First-principles data

When Dy(SeO$_{3}$)Cl (#62) is calculated with r2SCAN meta-GGA, the vib. entropy (50 K) is 19.8 J/(mol K), the vib. entropy (100 K) is 55.8 J/(mol K), the vib. entropy (200 K) is 115.8 J/(mol K), the vib. entropy (298 K) is 160.8 J/(mol K), the vib. entropy (600 K) is 252.6 J/(mol K) and the vib. entropy (1000 K) is 325.8 J/(mol K). When PtP$_{2}$O$_{6}$F$_{2}$ (#147) is calculated with r²SCAN+rVV10, the vib. entropy (50 K) is 13 J/(mol K), the vib. entropy (100 K) is 45 J/(mol K), the vib. entropy (200 K) is 116 J/(mol K), the vib. entropy (298 K) is 177 J/(mol K), the vib. entropy (600 K) is 322 J/(mol K) and the vib. entropy (1000 K) is 449 J/(mol K).